Simulation summary

Within r2SCAN with the gap of HSE06, with independent particles, AgAlTe2 in I-42d is found to have an Im(ñ) of the film at 193 nm of 2.16 and a refractive index n of the film at 193 nm of 1.74.
Within r2SCAN with the gap of HSE06, with independent particles, Ni₂CrMoO₈ in Amm2, orthorhombic is found to have an Im(ñ) of the film at 193 nm of 1.22 and a refractive index n of the film at 193 nm of 2.21.
Within r2SCAN with the gap of HSE06, with independent particles, actinium nitride (AcN) in R3m, rhombohedral is found to have an Im(ñ) of the film at 193 nm of 1.30 and a refractive index n of the film at 193 nm of 2.56.
Within r2SCAN, with independent particles, CaOs3B2 in P6/mmm is found to have an Im(ñ) of the film at 193 nm of 2.03, a refractive index n of the film at 193 nm of 1.96 and an absorber thickness for OD = 3 at λ = 193 nm of 52 nm.